Calculated properties

[r²SCAN+rVV10] ordered PrOI₀.₅Br₀.₅ in P4mm, #99: conduction-band effective mass = 1.00 m_e